Calculations on SrRh4Zn8 (No. 139) with r2SCAN meta-GGA yield a resistivity times mean free path along worst axis of 25.7 ×10⁻¹⁶ Ω m². With r2SCAN meta-GGA, we obtain for CaSrNF (R3m) an energy of formation of -2.09 eV per atom. Calculations on Cs2TeCl4IBr (No. 107) with r2SCAN meta-GGA yield a volume of 36.3 Å³ per atom. With r2SCAN meta-GGA, we obtain for cubic Laves phase erbium dialuminide a colour CIELAB (L*) of 84, a colour CIELAB (a*) of -3, a colour CIELAB (b*) of 4 and a colour CIELAB (C*) of 5. With WC, we obtain for TiV2Mo (Fm-3m) a density of states within about 0.2 eV of the Fermi level of 1.743 states/eV per atom and a mean Fermi velocity of 3.618 10⁵ m/s. Calculations on KMnAs (No. 129) (on the lattice of BaMnAs) with TASK yield a net moment of 1.46 μB per atom. With r2SCAN meta-GGA, we obtain for AgRhF6 (No. 14) an electron density of states mass of 7.5 m_e, an effective density of conduction states at 300 K of 5.1e+20 per cm³, a distance to the next conduction band of its spin of 0.00 eV, a distance to the conduction bottom of the other spin of 2.05 eV, a hole mass of 5.3 m_e and a hole density of states mass of 3.4 m_e. Calculations on pyrite copper ditelluride with r2SCAN meta-GGA yield a mean phonon frequency (Cu) of 97 cm-1 and a mean phonon frequency (Te) of 95 cm-1. With r2SCAN+rVV10 with HSE06 band edges, we obtain for I4/mmm CaO2(001) on P21/c La2SiO5(100) a valence offset (film less substrate) of 0.412 eV. With MACE-MPA-0 (machine-learned potential), we obtain for Au4Cu3Li (No. 139) an elastic constant C44 of 62.72 GPa, a Poisson's ratio (Hill average) of 0.376, a longitudinal speed of sound in a polycrystal of 3.298 km/s, a transverse speed of sound in a polycrystal of 1.471 km/s and an elastic Debye temperature of 199.8 K. With r2SCAN+rVV10, we obtain for PtSeS (No. 11) (at 300 K) a median free path (heat carriers) of 130 nm, a median speed (heat carriers) of 2.7 km/s and a median lifetime (heat carriers) of 36 ps. Calculations on amorphous Sn38Zn36In26 oxide with r2SCAN+rVV10 (remark: a learned potential made the glass; this method failed its lab check; its conductivities tend to be low) yield a Allen-Feldman thermal conductivity (600 K) of 0.918 W/(m K).